- LaMg2Ru [Cmcm]: DFT (r2SCAN) unscreened Drude plasma energy 2.99 eV, smallest eigenvalue of the unscreened plasma frequency tensor 2.54 eV, energy of the lowest plasmon mode 11.38 eV, −Re(ε)/Im(ε) at a wavelength of 633 nm 0.17, solar absorptance of an opaque sample 41 %, luminous transmittance of a 10 nm thick film 27 %